L21 NbRu2Al by DFT (LDA) -> mean density of states in a window of roughly ±0.2 eV centred on EF 0.083 states/eV per atom
Co2RhAl3 (P4/mmm) by DFT (LDA) -> mean density of states in a window of roughly ±0.2 eV centred on EF 0.459 states/eV per atom, largest local magnetic moment (spin contribution) 0.000 μ_B
Co2WGe2 (I4/mmm) by MVS -> mean density of states in a window of roughly ±0.2 eV centred on EF 0.843 states/eV per atom
YRe4Si2 (P42/mnm), (001) surface, 8.2 Å film by SG4 -> mean density of states in a window of roughly ±0.2 eV centred on EF 0.642 states/eV per atom
W6Ge2P (P-62m) by TPSS -> mean density of states in a window of roughly ±0.2 eV centred on EF 0.788 states/eV per atom
Ru5GeSi4 (P4/mmm) by hybrid DFT (HSE06) (remark: doubtful: the k-mesh, or the interpolation on it, may be too coarse) -> mean density of states in a window of roughly ±0.2 eV centred on EF 0.084 states/eV per atom
Au6SnSb (Fm-3m) by hybrid DFT (HSE06) -> mean density of states in a window of roughly ±0.2 eV centred on EF 0.282 states/eV per atom
PdSn (Pnma), (110) surface, 6.6 Å film by DFT (r2SCAN) -> mean density of states in a window of roughly ±0.2 eV centred on EF 0.494 states/eV per atom
Zr2NbSi2 (P4/mbm) by rev-vdW-DF2 -> mean density of states in a window of roughly ±0.2 eV centred on EF 0.420 states/eV per atom
CuPt (P4/nmm) by LDA (VWN) -> mean density of states in a window of roughly ±0.2 eV centred on EF 0.819 states/eV per atom, average electron speed at the Fermi level 4.258 10⁵ m/s
Pt3AuGa4 (P4/mmm) by DFT (r2SCAN) -> mean density of states in a window of roughly ±0.2 eV centred on EF 0.294 states/eV per atom
Bi2Te3-type In2Te3 (R-3m), +1.5% uniaxial strain along [11-20] by r2SCAN+D3(BJ) -> mean density of states in a window of roughly ±0.2 eV centred on EF 0.223 states/eV per atom, total energy per atom referenced to zero strain 1.256 meV atom⁻¹, uniaxial stress (tension positive) 0.871 GPa